Simulation summary

At the HSE06 level, Na2AcSbTe4 (P2/m) shows a calculated widest gap near the Fermi level of 1.267 eV and a calculated gap between filled and empty levels of 1.267 eV.
According to r2SCAN+rVV10, Nd2BiN (P4/nmm) has a resistivity times mean free path along worst axis of 115 ×10⁻¹⁶ Ω m².
According to r2SCAN, Mn2Hg5 (P4/mbm) has a states at the Fermi level of 0.37 per eV per atom.
According to r2SCAN, ordered YAs0.75Sb0.25 (Cmmm) has a lowest optical phonon at the zone centre (negative if imaginary) of 86.80 cm⁻¹.